DFT results

AgCo4MnSe8 (F-43m)
functional: sX-LDA
net magnetization: 0.3 μB/atom

Lu5Cu3O12 (Pc)
functional: r²SCAN+U
net magnetization: 0.0 μB/atom

monoclinic PtVO2 (C2/m)
functional: r²SCAN+U
net magnetization: 0.0 μB/atom

monoclinic Ti22N29 (C2/m)
functional: DFT-r2SCAN
net magnetization: 0.0 μB/atom

hexagonal La3Pd3Pb2 (P63/mcm)
functional: DFT-PBEsol
net magnetization: 0.0 μB/atom

tetragonal Ba7Sb3O2 (I4/mmm)
functional: r²SCAN+rVV10
net magnetization: 0.0 μB/atom

orthorhombic BaCN2 (Pnma)
functional: r²SCAN+rVV10
net magnetization: 0.0 μB/atom

BaSrIn (C2/m)
functional: DFT-r2SCAN
net magnetization: 0.0 μB/atom

CsNiF3 (Pm-3m)
functional: DFT-r2SCAN
net magnetization: 0.0 μB/atom
measured: CsNiF3 (phase not stated): saturation moment per atom 0.12 μB (4.2 K, not the form ordering near 2.7 K)

tetragonal NiRh4IrGa2 (P4/mmm)
functional: DFT-r2SCAN
net magnetization: 0.0 μB/atom

triclinic Ag2CdSiTe3Se (P1)
functional: DFT-r2SCAN
net magnetization: 0.0 μB/atom

rhombohedral Nb2Fe3Zn (R-3m)
functional: DFT-r2SCAN
net magnetization: 0.0 μB/atom